Computed values

Hg6Cd2S5Se3 [P3m1] by Stillinger-Weber (force field) => cell volume 417.7 Å³, number of formula units Z 1
AlSc2LaN4 [I-4m2] by r2SCAN => volume of the unit cell (16 atoms) 205.2 Å³
HfF2Br2 [Cmmm] by CHGNet 0.3.0+D3(BJ) (machine-learned potential) => unit cell volume 291.8 Å³, number of atoms in the cell 10
MgGaIrCa [R3m] by optB88-vdW => conventional cell volume (hexagonal axes) 264.9 Å³, number of formula units Z 3
AlGaMg2Li4 [P-4m2] by PBE => unit cell volume 142.6 Å³, number of formula units Z 1
Ni3Te2 [P2_1/m] by PBE => unit-cell volume (Z = 2) 177.2 Å³
Li3Sc3Ni2Sn3 [P3m1] by r2SCAN => unit cell volume 186.8 Å³, number of atoms in the cell 11
Cu2GaMnSe4 [C2] by PBEsol => unit cell volume (16 atoms) 341.2 Å³
ThGdN2 [I4_1/amd] by r2SCAN => cell volume 262.4 Å³, number of atoms in the cell 16, volume per atom 16.40 Å³
BeLi2Ge [Imm2] by OFR2 => unit cell volume (8 atoms) 97.20 Å³
Ba2BiH [P4/nmm] by r²SCAN+rVV10 => volume of the conventional unit cell (8 atoms) 261.4 Å³, volume per atom 32.68 Å³
Mo4Y2O15 [P2_1/c] by SCAN => volume of the unit cell (Z = 2) 662.8 Å³, volume per atom 15.78 Å³
BiNaF4 [P4/mmm] by r2SCAN => conventional cell volume (6 atoms) 85.44 Å³
Mo2Nb [Cmcm] by HSE06 => volume of the unit cell (Z = 4) 193.4 Å³
Bi2I4O13 [P2_12_12_1] by revPBE+D3 => volume of the conventional unit cell (76 atoms) 1217 Å³, volume per atom 16.01 Å³
NiAs-type MgSe by PBEsol => unit cell volume 81.24 Å³, number of atoms in the cell 4, volume per atom 20.31 Å³
GaPt2V [P6_3/mmc] by LDA => cell volume (8 atoms) 119.7 Å³, volume per atom 14.97 Å³
Ca2MgRh2 [C2/m] by r2SCAN => unit-cell volume 212.9 Å³, number of formula units Z 2
Sn2Rh2Sr [P4/nmm] by PET-OMAD-S (machine-learned potential) => cell volume V (10 atoms) 216.0 Å³
Zn3PbSe4 [P-43m] by r²SCAN+rVV10+SOC => unit cell volume (8 atoms) 209.0 Å³
VBiSe4 [P-6m2] by PBE+D3(BJ) => cell volume V 137.7 Å³, number of atoms in the cell 6
Ba2BrF2 [P4/nmm] by optB86b-vdW => unit-cell volume 283.4 Å³, number of formula units Z 2, volume per atom 28.34 Å³
Zn2HgCd3Te6 [P3m1] by Stillinger-Weber (force field) => unit cell volume 382.8 Å³, number of formula units Z 1
BeNi3Mg2 [P6_3/mmc] by r2SCAN => cell volume V 147.5 Å³, number of formula units Z 2